Ag₂InBS₄ [#82] by r2SCAN meta-GGA -> elastic constant (C11) 96.4 GPa, elastic constant (C12) 63.1 GPa, elastic constant (C13) 64.1 GPa, elastic constant (C33) 88.6 GPa, elastic constant (C44) 16.7 GPa, elastic constant (C66) 27.5 GPa